Calculated properties

Calculations on a nitrogen-site vacancy (VN) in trigonal Sr3P6O6N8 (P-3) (at (x, y, z) = (0.03, 0.33, 0.39), Wyckoff 6g) with r2SCAN with HSE06 band edges (remark: further charges may be stable) yield a unpaired electrons (charge +1) of 0.00, a unpaired electrons (charge -1) of 0.00, a unpaired electrons (charge -2) of 1 and a unpaired electrons (charge -3) of 0.00.

Calculations on rhombohedral RbLuO2 (R-3m) with r2SCAN meta-GGA yield a rms displacement at 298 K (Rb, c) of 0.098 Å, a rms displacement at 298 K (Rb, perpendicular to c) of 0.101 Å, a rms displacement at 298 K (Lu, c) of 0.072 Å, a rms displacement at 298 K (Lu, perpendicular to c) of 0.061 Å, a rms displacement at 298 K (O, c) of 0.081 Å and a rms displacement at 298 K (O, perpendicular to c) of 0.076 Å.

With r2SCAN+rVV10, we obtain for Cu3Au(111) on Al-ended Nb2AlC(0001) (211 MAX structure) a work of separation of 3.36 J/m², a work of adhesion (at most twice the metal's surface energy) of 3.26 J/m², a contact angle of 0 degrees and a spacing of 2.14 Å.

With DFT-LDA, we obtain for HfNb2WO10 (P4) (at 10 GPa) a mean electron effective mass of 1.57 electron masses.

With GGA-PBEsol, we obtain for monoclinic TiS3 (P21/m) a formation energy of -1.1 eV per atom.

With r2SCAN+U, we obtain for trigonal LiBiCoF6 (P-31c) a formation energy of -2.6 eV per atom.

With r2SCAN+rVV10, we obtain for (SnO2)0.849(Al2O3)0.038(In2O3)0.038(ZnO)0.075 glass (remark: a learned potential made the glass) a density of 6.41 g/cm³.

With r2SCAN+U and HSE06, we obtain for monoclinic Fe6OF11 (Cm) (remark: signs depend on the cell's orientation) a piezoelectric stress coefficient (e11) of -0.19 C/m², a piezoelectric stress coefficient (e12) of 0.03 C/m², a piezoelectric stress coefficient (e13) of 0.00 C/m², a piezoelectric stress coefficient (e15) of -0.06 C/m², a piezoelectric stress coefficient (e24) of -0.02 C/m² and a piezoelectric stress coefficient (e26) of -0.01 C/m².

With r2SCAN meta-GGA, we obtain for monoclinic HfCrSb4 (Cm) a field gradient Vzz (Hf) of 4.84 ×10²¹ V/m², a field gradient's asymmetry (Hf) of 0.72, a quadrupole coupling size (Hf) of 394 MHz, a highest NQR line (Hf) of 79.8 MHz, a field gradient Vzz (Cr) of -1.38 ×10²¹ V/m² and a field gradient's asymmetry (Cr) of 0.31.

With r2SCAN meta-GGA, we obtain for the (100) surface plane of monoclinic Fe2Pd8Sb (C2/m) (13.3 Å thin film) a surface energy of 1.8 J/m².

With r2SCAN+rVV10, we obtain for orthorhombic Sr3Sb2O (Cmcm) an elastic constant (C44) of 23.2 GPa, an elastic constant (C55) of 17.1 GPa and an elastic constant (C66) of 31.1 GPa.

Calculations on Y4ZrN5 (C2/m) with r2SCAN meta-GGA yield a formation energy of -2.0 eV per atom.

In the lab, SiSeS (phase not stated) shows a density of 2.63 g/cm³ (orthorhombic, shock-synthesised). Calculations on orthorhombic SiSeS (I212121) with r2SCAN meta-GGA yield a density of 3.15 g/cm³, an energy above competing phases of 23 meV/atom and a cohesive energy of 3.99 eV/atom.

With r2SCAN meta-GGA, we obtain for FeSeS (P21/c) a rms displacement at 298 K (S, a) of 0.060 Å, a rms displacement at 298 K (S, b) of 0.057 Å and a rms displacement at 298 K (S, c) of 0.060 Å.

Calculations on O vacancy in Sr2YTaO6 (P21/c) (site 4e at 0.18 0.02 0.27) with r2SCAN with HSE06 band edges (remark: further charges may be stable) yield a unpaired electrons (charge +2) of 0.00, a unpaired electrons (charge +1) of 1 and a unpaired electrons (charge 0) of 0.00.

Calculations on tetragonal MgHg2CdTe4 (I-42m) with r2SCAN + spin-orbit coupling (remark: The undoped crystal's own electrons and holes change the coefficient by 10 μV/K or more up to 10¹⁸ per cm³ at 600 K and up to 10¹⁹ at 900 K, and the second set's often at heavier doping and lower temperature too. Those values, of which some even have their sign reversed, hang on the gap, and on giving electrons and holes the same relaxation time. r2SCAN usually makes a gap too narrow. HSE06 gives these bands a gap of 0.85 eV) yield a undoped Seebeck coefficient (a, 300 K) of -668 μV/K, a undoped Seebeck coefficient (a, 600 K) of -322 μV/K, a undoped Seebeck coefficient (a, 900 K) of -212 μV/K, a undoped Seebeck coefficient (c, 300 K) of -650 μV/K, a undoped Seebeck coefficient (c, 600 K) of -311 μV/K and a undoped Seebeck coefficient (c, 900 K) of -204 μV/K.

With r2SCAN meta-GGA, we obtain for triclinic Bi14MoO24 (P1) an electronic permittivity of 5.18, an ionic permittivity of 20.8, a refractive index of 2.28, a birefringence of 0.022, a reflectance below the gap of 0.152 and an electronic polarisability of 92.5 Å³ per formula unit.

Calculations on NbSe2 (R3m) with PBEsol+DMFT yield a largest lasting moment of a d shell in the paramagnet of 0.270 μB, a largest instantaneous moment of a d shell of 1.716 μB and a mass enhancement of the quasiparticles of 1.156.

With r2SCAN meta-GGA, we obtain for orthorhombic Sc2Ag2Al (Cmmm) a volume of 19 Å³ per atom.

With r2SCAN meta-GGA, we obtain for tetragonal Ba3TiO5 (I4/mcm) a mean electron effective mass of 1.50 electron masses.

With r2SCAN meta-GGA, we obtain for tetragonal MgHf4Ir5 (P4/mmm) an electrons per atom (filled shells, Hf 5d) of 3.0, a band centre from the Fermi level (filled shells, Hf 5d) of -3.81 eV, an electrons per atom (filled shells, Ir 5d) of 8.1 and a band centre from the Fermi level (filled shells, Ir 5d) of -3.49 eV.

Calculations on tetragonal Sr2PtSe (P4/mmm) with RS-DDH yield a calculated band gap of 1.8 eV.

Calculations on KMgF3(100) on top of SrMnO3(100) with r2SCAN+rVV10 with HSE06 band edges yield a valence offset (film less substrate) of -3.13 eV and a conduction offset (film less substrate) of 4.72 eV.

With r2SCAN meta-GGA, we obtain for rhombohedral Ca10Al6Ge9 (R-3m) a nearest neighbours (Al–Ge) of 2.50 Å and a nearest neighbours (Ca–Ge) of 2.89 Å.

With r2SCAN meta-GGA, we obtain for trigonal Sr5Ru4O15 (P-3c1) an energy above hull of 0.0 meV/atom, a cohesive energy of 5.28 eV/atom and a density of 5.98 g/cm³.

With r2SCAN+rVV10, we obtain for monoclinic BaSrPb2Sn2 (P2/m) a bulk modulus of 37 GPa.

With CAM-B3LYP, we obtain for a neutral vanadium-on-sulfur antisite defect in triclinic Na2SVO4F3 (P-1) (44-atom supercell) (remark: doubtful) a calculated widest gap near the Fermi level of 4.672 eV.

With r2SCAN meta-GGA, we obtain for orthorhombic Mg2Al (Cmcm) an interband ε2 (0.5 eV) of 154, an interband ε2 (0.75 eV) of 109, an interband ε2 (1 eV) of 66, an interband ε2 (1.25 eV) of 46, an interband ε2 (1.5 eV) of 32 and an interband ε2 (2 eV) of 16.

Experiment gives RuS2 (Pa-3) a band gap of 1.3 eV (pyrite, indirect, approximate, optical absorption). With DD-r2SCANH with spin-orbit coupling, we obtain for laurite (RuS2) a calculated band gap of 1.3 eV.

With r2SCAN+U, we obtain for tetragonal FeScTeO6 (P42nm) a vibrational free energy (50 K) of 73 meV/atom, a vibrational free energy (100 K) of 72 meV/atom, a vibrational free energy (200 K) of 65 meV/atom, a vibrational free energy (298 K) of 52 meV/atom, a vibrational free energy (600 K) of -24 meV/atom and a vibrational free energy (1000 K) of -180 meV/atom.

Calculations on tetragonal Zr2NiRuBi2 (I-42d) with r2SCAN meta-GGA yield an electronic permittivity of 19.6, an ionic permittivity of 8.20, a refractive index of 4.43, a birefringence of 0.026, a reflectance below the gap of 0.399 and an electronic polarisability of 26.1 Å³ per formula unit.

Calculations on rhombohedral La8AsTe4S3 (R-3m) with r2SCAN+rVV10 yield a width of hyperbolic range of 0.19 eV and a mean interband ε2 from 800 to 2500 nm of 26.